DFT-HSE06 gives Ba$_2$FePtO$_6$ (space group R$\bar{3}$m) a calculated minimum direct energy gap of 0.36 eV.
r²SCAN+rVV10 gives RaAc$_{11}$Sb$_4$Te$_8$ (space group P$\bar{3}$m1) a shear elastic modulus of 26 GPa and a Young modulus of 68 GPa.
DFT-r2SCAN predicts that LaNiPdGa$_2$ (space group P4/nmm) has an ε″ (interband, 0.5 eV) of 96, an ε″ (interband, 0.75 eV) of 52, an ε″ (interband, 1 eV) of 39, an ε″ (interband, 1.25 eV) of 24, an ε″ (interband, 1.5 eV) of 19 and an ε″ (interband, 2 eV) of 14.
B3LYP predicts that spinel Co$_3$O$_4$ (remark: the highest of several) has a zone-center LO phonon frequency of 713 cm-1.
DFT-HSE06 predicts that LuAlTa2O8 (space group P2/m) (on the lattice of ScAlTa2O8) has a calculated E$_{gap}$ of 3.94 eV.
HSE06 with spin–orbit coupling predicts that electrons in Mg2Cd2TeSe3 (space group C2) has a thermoelectric power (TEP) at 600 K with doping of 1e+18 per cubic centimetre of -359 uV/K, a thermoelectric power (TEP) at 600 K with doping of 1e+19 per cubic centimetre of -175 uV/K and a thermoelectric power (TEP) at 600 K with doping of 1e+20 per cubic centimetre of -54 uV/K.
DFT-r2SCAN gives GdSi (space group Pnma) (remark: metallic, and in good metals electrons carry most of the heat) a ratio of bulk to shear moduli (K/G) of 1.37, a speed of sound (longitudinal) of 5.04 km/s, a shear-wave speed c$_s$ of 3.07 km/s, an average elastic wave velocity v$_m$ of 3.39 km/s, a Debye temperature of 359 K and a minimum lattice contribution to the thermal conductivity of 0.78 W/(m·K).
optPBE-vdW gives Cd2SnS2Se (space group P3m1) a lowest optical phonon frequency at Γ (imaginary shown as negative) of 56.59 cm-1.
DFT-HSE06 gives Ag3Ga2AlSe6 (space group I-4) an electronic contribution to the dielectric constant of 6.56, a refr. index of 2.56, an optical birefringence of 0.042, a normal-incidence reflectance below the band gap of 0.192 and an electronic polarisability of 46.1 Å³ per formula unit.
r²SCAN+rVV10 with HSE06 band edges gives an aluminum-on-gallium antisite defect in GaAl$_3$Sb$_4$ (space group P$\bar{4}$3m) (at the defect's most favorable μ limit) a defect formation energy with E$_F$ halfway between the VBM and CBM of 0.00 eV.
DFT-PBEsol predicts that CsTiO$_6$Br (space group P312) has a lowest optical phonon frequency at Γ (imaginary shown as negative) of 50.48 cm-1.
r²SCAN with HSE06 band edges predicts that interstitial O in BiCuW2O8 (space group P-1) (in the growth that favours it most) (remark: further charges may be stable) has a defect formation energy of the -1 charge state for E$_F$ at the valence band edge of 2.22 eV and a defect formation energy of the -2 charge state for E$_F$ at the valence band edge of 2.85 eV.
r²SCAN+U gives BaCoSbO$_5$ (space group C2/c) a D$_{calc}$ of 5.79 g/cm3.
PBEsol+DMFT gives RhSbS (space group Pmn2$_1$) (ε_[100] = -1.5%, uniaxial) a maximum long-time d-shell magnetic moment in the paramagnetic phase of 0.000 μ_B and a largest instantaneous d-shell magnetic moment of 1.160 μ_B.
r²SCAN+rVV10 with HSE06 band edges predicts that a tin atom occupying a bismuth lattice site in Bi$_2$TeS$_2$ (space group R3m) (Wyck. 3a, frac. coords. 0 0 0.21) has a ZPL for capture of a valence-band hole (initial charge state -1) of 0.64 eV, a Franck–Condon shift for hole capture at charge -1 of 0.33 eV, a mean phonon energy ħω for hole capture at q = -1 of 21 meV, a lower limit of the Huang-Rhys parameter for hole capture at q = -1 of 15.8 and a classical barrier ΔE$_b$ for non-radiative hole capture in the -1 charge state of 0.07 eV.
PBEsol+DMFT gives RuW$_3$CN$_3$ (space group Amm2) a maximum long-time d-shell magnetic moment in the paramagnetic phase of 0.171 μ_B, a largest instantaneous d-shell magnetic moment of 1.559 μ_B and a mass enhancement m*/m of 1.091.
DFT-r2SCAN predicts that Ca2MnAlS5 (space group Cmc21) has a largest on-site spin moment (sphere-integrated) of 3.72 μ_B and an energy by which the best altermagnetic configuration is favored over the best non-altermagnetic one of -52 meV per magnetic atom.
DFT-PBEsol predicts that Al$_2$PSb (space group R3m) (ε_[0001] = +1.5%, uniaxial) has a lowest optical phonon frequency at Γ (imaginary shown as negative) of 42.74 cm-1.
DFT-r2SCAN predicts that Y2Sc6Zr (space group P-62m) has an Y 4d PDOS at E$_F$ (states/eV/Y atom) of 1.18, a Sc 3d PDOS at E$_F$ (states/eV/Sc atom) of 1.00 and a Zr 4d PDOS at E$_F$ (states/eV/Zr atom) of 0.93.
r²SCAN+rVV10 gives C$_7$H$_{15}$BF$_3$N$_3$O$_3$S (space group P$\bar{1}$) an average Bader charge of F of -0.68 e.
DFT-PBEsol gives LaInGe (space group P3m1) a stiffness matrix element C44 of 54.83 GPa, a ν$_{VRH}$ of 0.251, a polycrystalline longitudinal elastic wave velocity v$_l$ of 3.897 km/s, a polycrystalline shear wave velocity of 2.247 km/s and a Θ$_D$ (elastic) of 250.8 K.
DFT-r2SCAN predicts that SrAuZn$_{11}$ (space group C2/m) has an ε″ (interband, 3 eV) of 11 and an ε″ (interband, 5 eV) of 3.6.
DFT-r2SCAN gives the (111) surface plane of Zr$_6$Co$_7$Al$_{16}$ (space group Fm$\bar{3}$m) (3 Zr termination above 3 Al) a work function φ of 3.80 eV.
DFT-r2SCAN gives YHf$_2$Ir$_2$ (space group I4/mmm) (remark: metallic, and in good metals electrons carry most of the heat) a ratio of bulk to shear moduli (K/G) of 4.19, a speed of sound (longitudinal) of 3.92 km/s, a shear-wave speed c$_s$ of 1.67 km/s, an average elastic wave velocity v$_m$ of 1.89 km/s, a Debye temperature of 201 K and a minimum lattice contribution to the thermal conductivity of 0.52 W/(m·K).
DFT-r2SCAN gives La2Ti2O7 (space group P21) an elastic stiffness C44 of 40.4 GPa, an elastic stiffness C55 of 79.2 GPa, an elastic stiffness C66 of 121 GPa, an elastic stiffness C15 of 0.6 GPa, an elastic stiffness C25 of 0.0 GPa and an elastic stiffness C35 of 0.4 GPa.
r²SCAN with HSE06 band edges gives the selenium vacancy in kesterite Cu$_2$MgSnSe$_4$ (at the defect's most favorable μ limit) (remark: further charges may be stable) a defect formation energy of the 0 charge state for E$_F$ at the valence band edge of 1.44 eV.
DD-RSH-CAM predicts that CsKMg2As2 (space group P4mm) has a calculated E$_{gap}$ of 2.02 eV.
r²SCAN+rVV10 gives Ag(001) on CaMoO4(001) (scheelite structure) (remark: this method failed a lab check: a work of adhesion's change between two substrates) a work of interfacial separation per unit area of 0.50 J/m2, an effective work of adhesion min(W$_{sep}$, 2γ_metal) of 0.50 J/m2 and a Young–Dupré contact angle of 128 degrees.
r²SCAN+U gives InTi$_2$(PO$_4$)$_3$ (space group R$\bar{3}$c) a distance to the convex hull of 14 meV per atom and a D$_{calc}$ of 3.46 g/cm3.
DFT-r2SCAN gives Zr2Rh4In3 (space group C2/m) an ε″ (interband, 3 eV) of 18 and an ε″ (interband, 5 eV) of 9.7.
DFT-r2SCAN predicts that MoN2 (space group P-6m2) has a n (E ⊥ c) of 3.979 and a n (E ∥ c) of 3.602.
DFT-HSE06 predicts that MnRhP$_2$ (space group Pmc2$_1$) has a calculated E$_{gap}$ of 0.00 eV.